First-principles data

* trigonal Hg$_6$S$_5$Se (No. 156): Stillinger-Weber (force field) unit cell volume (12 atoms) 307.1 Å³
* 2H-silver cobaltite (No. 194): r²SCAN+U volume of the unit cell 87.20 Å³, number of formula units Z 2
* trigonal Ta$_5$Mo (No. 164): MACE-MPA-0 (machine-learned potential) cell volume V (6 atoms) 106.6 Å³
* tetragonal Cu$_2$Mn$_2$AsBi (No. 99): GGA-PBEsol unit cell volume (Z = 1) 97.38 Å³
* orthorhombic RbAlHf$_2$S$_5$O (No. 38): GGA-PBE unit-cell volume (Z = 2) 464.5 Å³
* orthorhombic Sr$_2$HfTe$_4$ (No. 55): r²SCAN+rVV10 unit-cell volume (Z = 2) 484.4 Å³, volume per atom 34.60 Å³
* BeAg2TiS4 (I-42m): HSE unit cell volume 325.1 Å³, number of formula units Z 2
* trigonal MgCd$_2$F$_6$ (No. 162): LDA (remark: doubtful: it relaxed to a cell whose proportions differ from the given one's by over 8%) conventional cell volume 110.5 Å³, number of atoms in the cell 9, volume per atom 12.27 Å³
* AlKCs2Cl6 (Fm-3m): PET-OMAD-S (machine-learned potential) unit-cell volume (Z = 4) 1174 Å³
* UCd2Tl3Te6 (C2/m): r²SCAN+rVV10 unit cell volume 780.5 Å³, number of formula units Z 2
* hexagonal Ti$_2$S (No. 194): PET-OMAD-S (machine-learned potential) cell volume V (Z = 2) 92.92 Å³
* orthorhombic TaMo$_3$Rh$_2$Co$_2$ (No. 42): HSE volume of the conventional unit cell (Z = 4) 439.1 Å³
* tetragonal Cs$_2$CaSnTe$_4$ (No. 121): r²SCAN+rVV10 volume of the unit cell (16 atoms) 648.0 Å³
* trigonal LiTiTa$_2$N$_4$ (No. 164): r²SCAN unit cell volume (Z = 1) 81.44 Å³
* K2NiF4-type calcium orthosilicate: LDA unit cell volume 143.6 Å³, number of formula units Z 2
* Ca33Mn4SnO38 (R3): r²SCAN+U cell volume V (hexagonal axes, Z = 3) 3087 Å³
* TlIn4I5 (Immm): r²SCAN unit cell volume (Z = 2) 854.0 Å³
* AgGa3 (Pmm2): r²SCAN+rVV10 volume of the conventional unit cell (Z = 1) 70.28 Å³
* trigonal VSnS$_4$ (No. 156): PBE+D3(BJ) unit cell volume 119.0 Å³, number of atoms in the cell 6
* TiO2 (Fd-3m): GGA-PBE cell volume V (24 atoms) 592.6 Å³, volume per atom 24.69 Å³
* Na4Co7(PO4)6 (Cm): r²SCAN+U cell volume (82 atoms) 943.0 Å³
* rhombohedral BaPbBr$_6$ (No. 166): GGA-PBEsol cell volume (hexagonal axes, 24 atoms) 821.3 Å³, volume per atom 34.22 Å³
* trigonal Sn$_2$SbAuTe$_5$ (No. 156): GGA-PBE conventional cell volume (Z = 1) 275.8 Å³, volume per atom 30.64 Å³
* Lu2Ga2P2SbAs (Pmm2): SevenNet-0 (machine-learned potential) unit-cell volume 222.5 Å³, number of formula units Z 1
* MgZn2CdS3Se (Cm): PET-OMAD-S (machine-learned potential) unit cell volume 353.1 Å³, number of atoms in the cell 16
* hexagonal ScNi$_3$ (No. 194): r²SCAN conventional cell volume (Z = 2) 100.4 Å³
* BaSb2O4 (C2/m): MACE-MPA-0+D3(BJ) (machine-learned potential) unit cell volume (28 atoms) 582.3 Å³
* CaBi2O6 (P-31m): MACE-MPA-0 (machine-learned potential) unit cell volume (9 atoms) 138.6 Å³
* BaCu2O4 (P2/m): r²SCAN volume of the unit cell (28 atoms) 439.6 Å³
* CsNi4CuSnS2 (P4/mmm): r²SCAN+rVV10 cell volume V 149.8 Å³, number of atoms in the cell 9, volume per atom 16.64 Å³
* SrNi2Zn3 (P4/nmm): r²SCAN+rVV10 unit cell volume 218.6 Å³, number of formula units Z 2
* hexagonal MgCo$_6$P$_4$ (No. 187): r²SCAN unit cell volume 122.2 Å³, number of formula units Z 1